Computed values

According to r2SCAN + SOC, electrons in Cd5ZnO6 [C2/m] (remark: The undoped crystal's own electrons and holes change the coefficient by 10 μV/K or more up to 10¹⁸ per cm³ at 300 K, up to 10¹⁹ at 600 K and up to 10¹⁹ at 900 K, and the second set's often at heavier doping and lower temperature too. Those values hang on the gap, and on giving electrons and holes the same relaxation time. r2SCAN usually makes a gap too narrow. HSE06 gives these bands a gap of 1.02 eV) has a Seebeck coefficient at 600 K (doping 1e+18 per cm³) of -87 μV/K, a Seebeck coefficient at 600 K (doping 1e+19 per cm³) of -113 μV/K and a Seebeck coefficient at 600 K (doping 1e+20 per cm³) of -49 μV/K.

According to r2SCAN+rVV10, amorphous Si75Ba25 oxynitride with 51% N (remark: a learned potential made the glass) has a density of 3.65 g/cm³.

According to r2SCAN, FePt3Sb8 [P2/m] has a formation energy of -0.37 eV/atom.

According to r2SCAN+rVV10, two-layer AlGeTe$_{3}$ has a normal stiffness of 39.3 GPa/nm, a shear stiffness of 9.0 GPa/nm and a gap between the layers' outermost nuclei of 3.643 Å.